DFT results

Compound, Space group, Method, Result
C12H12CoN10O2, "Aea2, orthorhombic", r2SCAN+rVV10, single-crystal elastic constant C44 -0.1 GPa; single-crystal elastic constant C55 7.5 GPa; single-crystal elastic constant C66 28.4 GPa
CrRb2F6, "Fm-3m, cubic", r2SCAN+U, single-crystal elastic constant C11 26.2 GPa; single-crystal elastic constant C12 17.9 GPa; single-crystal elastic constant C44 9.6 GPa
Pt2Pd8Mn, "C2/m, monoclinic", r²SCAN, single-crystal elastic constant C44 94.3 GPa; single-crystal elastic constant C55 43.3 GPa; single-crystal elastic constant C66 88.3 GPa; single-crystal elastic constant C15 -17.8 GPa; single-crystal elastic constant C25 -4.1 GPa; single-crystal elastic constant C35 15.6 GPa
HP-potassium triborate, -, r²SCAN, single-crystal elastic constant C11 133 GPa; single-crystal elastic constant C12 44.3 GPa; single-crystal elastic constant C13 46.2 GPa; single-crystal elastic constant C22 199 GPa; single-crystal elastic constant C23 26.0 GPa; single-crystal elastic constant C33 138 GPa
Na2P2S6, "P21/m, monoclinic", r²SCAN, single-crystal elastic constant C11 30.3 GPa; single-crystal elastic constant C12 4.2 GPa; single-crystal elastic constant C13 3.8 GPa; single-crystal elastic constant C22 22.0 GPa; single-crystal elastic constant C23 9.6 GPa; single-crystal elastic constant C33 30.7 GPa
AuPd12B4, "Im-3, cubic", r²SCAN, single-crystal elastic constant C11 269 GPa; single-crystal elastic constant C12 112 GPa; single-crystal elastic constant C44 11.5 GPa
Mg8Ir2Zn, C2/m, r²SCAN, single-crystal elastic constant C44 46.0 GPa; single-crystal elastic constant C55 15.6 GPa; single-crystal elastic constant C66 50.0 GPa; single-crystal elastic constant C15 -14.5 GPa; single-crystal elastic constant C25 5.9 GPa; single-crystal elastic constant C35 0.3 GPa
Mo6LuSe8 Chevrel phase, -, r²SCAN, single-crystal elastic constant C15 4.6 GPa
TiTeSe, P2/m, r2SCAN+rVV10, single-crystal elastic constant C11 94.2 GPa; single-crystal elastic constant C12 26.0 GPa; single-crystal elastic constant C13 11.9 GPa; single-crystal elastic constant C22 91.0 GPa; single-crystal elastic constant C23 16.2 GPa; single-crystal elastic constant C33 32.7 GPa
LaCa3Sr2Te6, "C2/m, monoclinic", r2SCAN+rVV10, single-crystal elastic constant C44 44.3 GPa; single-crystal elastic constant C55 21.9 GPa; single-crystal elastic constant C66 19.2 GPa; single-crystal elastic constant C15 10.7 GPa; single-crystal elastic constant C25 -6.3 GPa; single-crystal elastic constant C35 -4.9 GPa
C9H15GdO12, "Cc, monoclinic", r2SCAN+rVV10, single-crystal elastic constant C11 52.8 GPa; single-crystal elastic constant C12 28.2 GPa; single-crystal elastic constant C13 45.4 GPa; single-crystal elastic constant C22 118 GPa; single-crystal elastic constant C23 39.1 GPa; single-crystal elastic constant C33 80.6 GPa
IrMgBi2O6, "P21/c, monoclinic", r²SCAN, single-crystal elastic constant C46 1.5 GPa